Crystal & Symmetry & Theory & Result \\
\hline
Ir2RhTe3S6 & C2/m, #12 & DFT (r2SCAN) & unit-cell volume (Z = 2) 513.5 Å³ \\
Ni10Co7Fe6Si7O40 & Pm & DFT (r2SCAN) & unit-cell volume (70 atoms) 679.0 Å³; volume per atom 9.700 Å³ \\
ErSCl & Pmmn & DFT-PBE & unit-cell volume 181.6 Å³; number of formula units Z 2 \\
MgP2H4 & Pna21 & DFT-PBEsol & unit-cell volume (Z = 4) 548.5 Å³ \\
RuCoNiSi6 & Imm2, #44 & PET-OMat-S (machine-learned potential) & unit-cell volume (18 atoms) 248.9 Å³ \\
CsNa2Sb & Fm-3m, #225 & OFR2 & unit-cell volume (16 atoms) 503.0 Å³; volume per atom 31.44 Å³ \\
LiCrS & F-43m, #216 & hybrid DFT (HSE06) & unit-cell volume (Z = 4) 196.3 Å³ \\
ScYO3 & R3c, #161 & PW91 & unit-cell volume (hexagonal axes) 391.4 Å³; number of atoms in the cell 30 \\